DFT results

* Si2V2Y in I4/mmm: DFT-r2SCAN lightness in the CIE L*a*b* color space 77, color coordinate a* 1, b* value 2, CIELAB chroma 2
* Cu2HgO4 in I41/a, N incorporated on the O sublattice, in equilibrium with the host's decomposition products: r2SCAN with HSE06 band edges defect formation energy at mid-gap 4.52 eV